Computed values

Crystal  Space group  Method  Shear modulus G [GPa]  Elastic modulus [GPa]  Transverse contraction ratio  Mass per unit volume [g/cm3]  B [GPa]  A^U
AgMnTiS4  Imma, orthorhombic  r2SCAN  19.6  54.2  0.39  4.13  79.1  1.8